Computed values

CaFeP₂O₇ [P1̄, no. 2] was studied in r2SCAN+U, where its root-mean-square displacement of Ca along one axis at 298 K equals 0.116 Å, its root-mean-square displacement of Fe along one axis at 298 K equals 0.083 Å, its root-mean-square displacement of P along one axis at 298 K equals 0.074 Å and its root-mean-square displacement of O along one axis at 298 K equals 0.097 Å.